B4 Eu1 Os1 in Cmmm; DFT (r2SCAN); conventional cell volume 252.0 Å³; number of formula units Z 4
Ag2 Pb1 S1 Te2 in Cmc2_1; r2SCAN+rVV10; conventional cell volume (Z = 4) 738.0 Å³
Se2 V3 in I4/mmm; r2SCAN+D3(BJ); conventional cell volume (10 atoms) 161.2 Å³
Nb2 Ni1 O6 in P4_2/mnm; hybrid DFT (HSE06); conventional cell volume (Z = 2) 202.1 Å³; volume per atom 11.23 Å³
ZrMg5 in P2/m; hybrid DFT (HSE06); conventional cell volume 133.5 Å³; number of formula units Z 1; volume per atom 22.25 Å³
Cu3 Pd1 Pt2 in P4/mmm; hybrid DFT (HSE06); conventional cell volume 81.53 Å³; number of atoms in the cell 6
Al3 As2 P1 in P3m1; DFT (LDA); conventional cell volume 129.5 Å³; number of atoms in the cell 6
Mo6As5P in P-62m; rev-vdW-DF2; conventional cell volume (Z = 1) 191.1 Å³; volume per atom 15.92 Å³
Fe1 Pd6 Ta1 in P4/mmm; DFT (r2SCAN); conventional cell volume (8 atoms) 118.4 Å³
Mg2 Pd9 Ta1 in P4/mmm; DFT (r2SCAN); conventional cell volume (Z = 1) 182.6 Å³
Hg1 Se1 in P4_2/mnm; Stillinger-Weber (force field); conventional cell volume 242.4 Å³; number of formula units Z 4; volume per atom 30.30 Å³
Al1 Nb1 O6 Ti1 in P4_2nm; DFT (PBEsol); conventional cell volume 185.1 Å³; number of formula units Z 2; volume per atom 10.29 Å³
As1 B1 Mo1 Ta2 in Cmcm; r2SCAN+rVV10; conventional cell volume (Z = 4) 292.2 Å³
Al4 As3 P1 in P-4m2; GFN1-xTB (tight binding); conventional cell volume 172.5 Å³; number of formula units Z 1
Hf4CN3 in Cmmm; DFT (r2SCAN); conventional cell volume (16 atoms) 189.2 Å³
stillwellite-type PbBPO5; DFT (PBEsol); conventional cell volume (24 atoms) 285.0 Å³
As1 Cl1 S1 in P6_3mc; rev-vdW-DF2; conventional cell volume 136.1 Å³; number of atoms in the cell 6
Ga1 Gd1 Hg1 in P6_3/mmc; SevenNet-l3i5 (machine-learned potential); conventional cell volume (6 atoms) 138.6 Å³
P4 Sn3 in P6_3/m; PET-MAD-S 1.6 (machine-learned potential); conventional cell volume 415.5 Å³; number of formula units Z 2
O8 Ru3 Sr2 in C2/m; PBE0; conventional cell volume 357.0 Å³; number of atoms in the cell 26
ZrTiS4Br3Cl in P1; r2SCAN+D3(BJ); conventional cell volume 246.9 Å³; number of atoms in the cell 10; volume per atom 24.69 Å³
TaCo7 in Fm-3m; EAM (force field); conventional cell volume 380.5 Å³; number of atoms in the cell 32
Li2Ni3As in R-3m; PET-OMat-S (machine-learned potential); conventional cell volume (hexagonal axes, Z = 3) 231.3 Å³; volume per atom 12.85 Å³
CsSnF3 in Pnma; DFT (r2SCAN); conventional cell volume (Z = 4) 447.4 Å³
Ag1 F3 K2 in Immm; DFT (r2SCAN); conventional cell volume 207.1 Å³; number of atoms in the cell 12
Cl4 F1 H3 Rb8 in R-3m; r2SCAN+rVV10; conventional cell volume (hexagonal axes, 48 atoms) 1434 Å³
Al2 As1 Ga1 P2 in Cm; SevenNet-0 (machine-learned potential); conventional cell volume (24 atoms) 520.8 Å³
KBa3MgSb3 in Pm; hybrid DFT (HSE06); conventional cell volume (8 atoms) 322.7 Å³
SnGeO4 in P21/c; rigid-ion Morse (force field); conventional cell volume 127.4 Å³; number of atoms in the cell 12
Ba1 Rb1 Se4 V1 in P2_1/m; DFT (PBE); conventional cell volume 476.7 Å³; number of formula units Z 2
Mg3ZnO4 in Pmmm; DFT (r2SCAN); conventional cell volume 75.23 Å³; number of formula units Z 1; volume per atom 9.404 Å³
NaSnO(AsO4) in C2/c; DFT (r2SCAN); conventional cell volume (Z = 4) 408.0 Å³